{"formula": "Ca2SeF2", "sg": "P-3m1", "xc": "SCAN+rVV10", "volume [Å³ per atom]": 18.3}
{"formula": "Rb2CaSe2O8", "sg": "R-3m", "case": "under biaxial strain of -2.25% in the (0001) plane", "xc": "HSE06+BSE", "binding energy of the lowest direct exciton [eV]": 1.709, "refractive index at 589 nm with excitons": 1.755}
{"formula": "rhombohedral KIO3", "xc": "PBE0", "calculated least direct gap [eV]": 4.66, "observed": "KIO3 (P1): optical gap = 4.02 eV (single crystal, 298 K, optical absorption edge)"}
{"formula": "BaRu4Ge4", "sg": "I4/m", "xc": "DFT (r2SCAN)", "mean Bader basin volume (Ba) [Å³]": 26.1, "mean Bader basin volume (Ru) [Å³]": 17.8, "mean Bader basin volume (Ge) [Å³]": 17.1}